DFT results

With PET-OMat-S (machine-learned potential), we obtain for FeHf4Si (space group P4/mcc) a unit-cell volume of 223.2 Å³ and a number of atoms in the cell of 12.
Calculations on CrAsSe (space group P213) with GGA-PBE yield a unit-cell volume (Z = 4) of 229.8 Å³ and a volume per atom of 19.15 Å³.
With GGA-PBEsol, we obtain for In3Y6O2 (space group I4/mmm) a unit-cell volume of 523.5 Å³ and a number of atoms in the cell of 22.
With HSE06+D3, we obtain for chalcopyrite LiInSe2 (space group I-42d) a unit-cell volume (16 atoms) of 395.5 Å³.
Calculations on AgGdBaSe3 (space group Cmcm) with r²SCAN+rVV10 yield a unit-cell volume of 647.5 Å³ and a number of atoms in the cell of 24.
With PET-MAD-S 1.6 (machine-learned potential), we obtain for GaIn4Sb3As2 (space group Imm2) a unit-cell volume of 617.8 Å³ and a number of formula units Z of 2.
With GGA-PBE, we obtain for cubic perovskite YbCsF3 a unit-cell volume of 101.8 Å³, a number of atoms in the cell of 5 and a volume per atom of 20.36 Å³.
With rVV10, we obtain for InBi2SbTe6 (space group Pm) a unit-cell volume (Z = 1) of 347.4 Å³.
With GGA-PBEsol, we obtain for CoPdNi4 (space group P4mm) a unit-cell volume of 67.06 Å³ and a number of atoms in the cell of 6.
Calculations on Rh2HoP2 (space group I4/mmm) with r²SCAN yield a unit-cell volume of 152.8 Å³ and a number of formula units Z of 2.
Calculations on RuMo2TiN4 (space group P-3m1) with r²SCAN yield a unit-cell volume of 78.89 Å³ and a number of atoms in the cell of 8.
With GGA-PBEsol, we obtain for SnNi6Sc4Ge3 (space group Pm) a unit-cell volume (14 atoms) of 209.6 Å³.
With MACE-MPA-0 (machine-learned potential), we obtain for ZrHfGe2O8 (space group P-4m2) a unit-cell volume of 153.4 Å³ and a number of formula units Z of 1.
With r²SCAN, we obtain for Rh7Zr11 (space group P1) a unit-cell volume of 345.4 Å³ and a number of atoms in the cell of 18.
With HSE, we obtain for Ca5N2Se2 (space group C2/m) a unit-cell volume (18 atoms) of 394.0 Å³ and a volume per atom of 21.89 Å³.
Calculations on MnCoYF7 (space group Imma) with r²SCAN+U yield a unit-cell volume (40 atoms) of 555.2 Å³.